Simulation summary

r2SCAN meta-GGA run on monoclinic La2B5 (space group P21/c) finished: heat of formation = -0.53 eV/atom